r2SCAN+U gives trigonal strontium manganese zirconium oxide Sr3Mn2ZrO9 (P-3m1) (remark: has imaginary modes) a most imaginary phonon frequency of -57 cm-1 and a highest phonon frequency of 841 cm-1. r2SCAN predicts that monoclinic nickel palladium germanide NiPdGe2 (P21/m) has a reflectance (450 nm) of 53 %, a reflectance (550 nm) of 55 %, a reflectance (633 nm) of 55 % and a reflectance (650 nm) of 55 %.